## cubic cadmium peroxide (Pa$\bar{3}$)
PET-OMAD-S (machine-learned potential) results
unit cell volume: 149.5 Å³
number of formula units Z: 4

## gold (Im$\bar{3}$m)
DFT (PBE) results
unit cell volume (2 atoms): 35.90 Å³
volume per atom: 17.95 Å³

## Ba$_{2}$Au$_{3}$Al$_{4}$As (P$\bar{4}$m2)
vdW-DF-cx results
cell volume (10 atoms): 222.5 Å³

## LaNi$_{2}$ZnAl$_{4}$ (Immm)
revTPSS results
unit-cell volume: 265.3 Å³
number of formula units Z: 2

## Mg$_{14}$GaSb (P$\bar{6}$m2)
MACE-MPA-0 (machine-learned potential) results
cell volume (16 atoms): 359.5 Å³
volume per atom: 22.47 Å³

## Ca2ZnBiN (P4/mmm)
DFT (r2SCAN) results
cell volume (5 atoms): 103.0 Å³

## Li$_{4}$H(NH$_{2}$)$_{3}$ (C2)
hybrid DFT (HSE06) results
unit cell volume (Z = 2): 250.0 Å³

## Ga$_{6}$O (R$\bar{3}$m)
hybrid DFT (HSE06) results
unit cell volume (hexagonal axes, 42 atoms): 871.3 Å³